Calculated properties

formula	symmetry	system	method	remark	result
Y2O3	Ia-3	Ga migration by the vacancy mechanism, bixbyite, on Y's site, paired with a vacancy of Y, charge -3	HSE06	-	E_mig for 3D diffusion 2.22 eV; highest transition state energy for dopant hopping 1.49 eV
hexagonal La2O3	-	interstitial As diffusion, charge state -1	HSE06	The lowest form's or the saddle's largest moves, in the smaller cell and then in HSE06, add up to over 0.8 Å, so HSE06's value is less sure	migration barrier within the (0 0 1) plane 0.47 eV